Simulation summary

Task: estimate the r2SCAN meta-GGA result for orthorhombic Sr2Pt3Al5 in Cmc21.
Answer: intraband plasma frequency 3.38 eV, root-mean-square Fermi velocity 4.36 ×10⁵ m/s, resistivity–mean free path product (ρλ) 19.9 ×10⁻¹⁶ Ω m², plasma frequency along the direction where it is lowest 2.09 eV, ωp,max 4.60 eV and ρλ along the most favorable axis 11.0 ×10⁻¹⁶ Ω m²

Task: estimate the HSE06 with spin–orbit coupling result for conduction electrons in hexagonal CaAl2O4.
Answer: Seebeck coefficient (1e+18 cm⁻³ doping, 600 K) -477 uV/K, Seebeck coefficient (1e+19 cm⁻³ doping, 600 K) -282 uV/K and Seebeck coefficient (1e+20 cm⁻³ doping, 600 K) -112 uV/K

Task: estimate the r²SCAN+U result for monoclinic CaVP2O7 in P21/c.
Answer: formation energy from the elements -2.77 eV/atom

Q: What does r²SCAN+rVV10 with HSE06 band edges give for the Se_i defect in cubic MgCd3Se4 in P-43m (in the growth that favours it most)?
A: The formation energy (charge +4, Fermi level at VBM) is 2.05 eV, the formation energy (charge +3, Fermi level at VBM) is 1.50 eV, the formation energy (charge +2, Fermi level at VBM) is 1.15 eV, the formation energy (charge +1, Fermi level at VBM) is 1.19 eV, the formation energy (charge 0, Fermi level at VBM) is 1.61 eV and the formation energy (charge -1, Fermi level at VBM) is 4.24 eV.

Q: What does DD-RSH-CAM give for the Mg_Al defect in luzonite Ga3AlAs4?
A: The transition level ε(0/-1) measured from the VBM is 0.04 eV and the transition level ε(0/-1) measured down from the CBM is 1.80 eV.

Q: What does r²SCAN+rVV10 give for non-crystalline LaNbOx (La:Nb = 52:48) (remark: a learned potential made the glass; this method failed its lab check; its conductivities tend to be low)?
A: The Allen-Feldman thermal conductivity at room temperature is 0.696 W/m-K and the thermal diffusivity at room temperature is 0.321 mm²/s.

Task: estimate the r2SCAN meta-GGA result for tetragonal BaIr2GaP in I4mm.
Answer: product of resistivity and electron mean free path along the least favourable axis 42.6 ×10⁻¹⁶ Ω m²

Task: estimate the r2SCAN meta-GGA result for trigonal YCuZnP2 in P3m1.
Answer: band center ε_3p − E_VBM of occupied P states -3.83 eV

Task: estimate the HSE06 hybrid DFT result for Ge2TeI2 in R-3m.
Answer: theoretical VBM–CBM gap 1.64 eV

Q: What does DFT-LDA give for orthorhombic Sb3NbO7 in C2221?
A: The hole eff. mass (directional harmonic avg.) is 0.936 m0.

Task: estimate the r2SCAN meta-GGA result for monoclinic MnCuAu4 in C2/m.
Answer: Mn 3d PDOS per atom integrated over occupied states 5.5, EF-referenced center of mass of the occupied Mn 3d partial DOS -3.44 eV, Cu 3d PDOS per atom integrated over occupied states 9.8, EF-referenced center of mass of the occupied Cu 3d partial DOS -2.48 eV, Au 5d PDOS per atom integrated over occupied states 9.7 and EF-referenced center of mass of the occupied Au 5d partial DOS -4.69 eV

Task: estimate the r2SCAN meta-GGA result for monoclinic Ag3TeSe4 in C2/m.
Answer: formation energy from the elements -0.05 eV/atom

Q: What does r2SCAN meta-GGA give for orthorhombic Ba2Pd3Zn5 in Ibam?
A: The intraband plasma frequency is 3.64 eV, the root-mean-square Fermi velocity is 5.21 ×10⁵ m/s, the resistivity–mean free path product (ρλ) is 21.0 ×10⁻¹⁶ Ω m², the plasma frequency along the direction where it is lowest is 3.37 eV, the ωp,max is 3.88 eV and the ρλ along the most favorable axis is 19.6 ×10⁻¹⁶ Ω m².

Q: What does r²SCAN+U give for FrCoTiOF5 in Imma?
A: The electron density-of-states effective mass is 7.9 m0, the Nc at room temperature is 5.6e+20 cm^-3, the energy difference from the first conduction band to the next with the same spin is 0.00 eV, the hole effective mass is 36 m0, the mh* (DOS) is 23 m0 and the effective density of states in the valence band at room temperature is 2.7e+21 cm^-3.

Q: What does r2SCAN meta-GGA give for the S_O–O_i complex in low quartz (SiO2)?
A: The metastable transition level ε(0/-1) measured from the VBM is 4.49 eV and the metastable transition level ε(-1/-2) measured from the VBM is 4.11 eV.

Q: What does r2SCAN meta-GGA give for rhombohedral Li3PdGa3O8 in R-3m?
A: The energy separation between the two highest valence bands is 0.00 eV.

Q: What does r2SCAN meta-GGA give for hexagonal MgScRu in P-62m?
A: The ρ_calc is 5.302 g/cc, the ⟨dNN⟩ is 2.715 angstrom, the a is 7.403 angstrom, the unit-cell parameter c is 3.372 angstrom and the average distance from the Ru site to its 9 nearest neighbors is 2.772 angstrom.

Q: What does Meep, on r²SCAN+U give for orthorhombic Fe2WO6 in Pbcn (gap: own, wavelength: 365, period: 100, width: 30, height: 150)?
A: The wire-grid extinction ratio (ER) at λ = 365 nm is 16.1 dB and the wire-grid polarizer transmittance at 365 nm is 74 %.

Experiment gives Ru2Si (Pnma) a density of 9.749 g/cm³ (X-ray).
Q: What does r2SCAN meta-GGA give for Ru2Si in Pnma?
A: The ρ_calc is 9.81 g/cc, the cohesive energy Ec is 6.15 eV/atom and the density of states at the Fermi energy is 0.726 per eV per atom.

Task: estimate the r2SCAN meta-GGA result for orthorhombic Ti3Rh in Immm.
Answer: DOS(EF) 0.85 per eV per atom

Task: estimate the r2SCAN meta-GGA result for Pd2Au5Ga in Pbam.
Answer: DOS(EF) 0.26 per eV per atom

Q: What does r2SCAN meta-GGA give for SrPt3Ge in Cmcm?
A: The G-modulus is 32.2 GPa, the E-modulus is 89.4 GPa, the Poisson coefficient is 0.39, the ρ_calc is 12.8 g/cc, the bulk modulus B is 132 GPa and the universal anisotropy index A^U is 1.8.

Task: estimate the HSE06 hybrid DFT result for monoclinic Sr2ZnBr6 in P21/c.
Answer: theoretical VBM–CBM gap 4.88 eV

Task: estimate the r²SCAN+rVV10 result for non-crystalline SiBPOx (Si:B:P = 56:22:22) (remark: a learned potential made the glass).
Answer: volumetric mass density 2.202 g/cc, E-modulus 51.171 GPa, mean cationic coordination number ⟨CN⟩ 3.832, mean bond length ⟨d⟩ 1.558 angstrom and formation energy per atom (E_form) -2.701 eV/atom

Q: What does r²SCAN+rVV10 give for monoclinic K2USnTe4 in P2/m?
A: The closest U–Te contact distance is 3.03 angstrom, the closest Sn–Te contact distance is 3.17 angstrom and the closest K–Te contact distance is 3.45 angstrom.

Q: What does DFT (PBEsol) give for rhombohedral B2PSb in R3m?
A: The theoretical VBM–CBM gap is 0.18 eV.

Task: estimate the r²SCAN+rVV10 result for LiNpZrSe4 in Imma.
Answer: Np 6d PDOS per atom integrated over occupied states 2.0, Np 5f PDOS per atom integrated over occupied states 4.2, EF-referenced center of mass of the occupied Np 5f partial DOS -0.74 eV, Zr 4d PDOS per atom integrated over occupied states 2.6, Se 4p PDOS per atom integrated over occupied states 4.6 and EF-referenced center of mass of the occupied Se 4p partial DOS -3.19 eV

Q: What does r²SCAN with spin–orbit coupling give for cubic Au2Bi in Fd-3m (remark: The undoped crystal's own electrons and holes change the coefficient by 10 μV/K or more up to 10²¹ per cm³ at 300 K, up to 10²¹ at 600 K and up to 10²¹ at 900 K, and the second set's often at heavier doping and lower temperature too. Those values, of which some even have their sign reversed, hang on the overlap, and on giving electrons and holes the same relaxation time. r2SCAN can close a real gap)?
A: The Seebeck coefficient at zero doping and T = 300 K is 0 uV/K, the Seebeck coefficient at zero doping and T = 600 K is -1 uV/K and the Seebeck coefficient at zero doping and T = 900 K is -4 uV/K.

Task: estimate the r²SCAN shifted to the HSE06 gap result for monoclinic LiBaUN3 in P21/m.
Answer: theoretical absorption edge offset above Eg 0.39 eV, photon energy hν at the 10 per micron onset of direct absorption 3.26 eV, 589 nm absorption coefficient due to k-conserving transitions 0.00 per μm and ideal PCE at 0.5 μm absorber thickness (direct transitions only) 9.3 %

Task: estimate the HSE06 hybrid DFT result for the N_i defect in non-crystalline LaSiO (atomic ratio La:Si:O = 18.2:18.2:63.6) (mean over sites) (remark: this method failed its lab check; a learned potential made the glass).
Answer: Anderson effective correlation energy U for the 0 charge state 0.45 eV, Anderson effective correlation energy U for the -1 charge state 0.68 eV and Anderson effective correlation energy U for the -2 charge state -1.03 eV

Task: estimate the r2SCAN meta-GGA result for tetragonal Hf5Co4Pd in P4/mmm.
Answer: intraband plasma frequency 3.55 eV, root-mean-square Fermi velocity 3.82 ×10⁵ m/s, resistivity–mean free path product (ρλ) 16.5 ×10⁻¹⁶ Ω m², plasma frequency along the direction where it is lowest 1.22 eV, ωp,max 4.26 eV and ρλ along the most favorable axis 11.6 ×10⁻¹⁶ Ω m²

Task: estimate the HSE06 hybrid DFT result for calcite-type CdCO3.
Answer: theoretical minimum direct energy gap 5.58 eV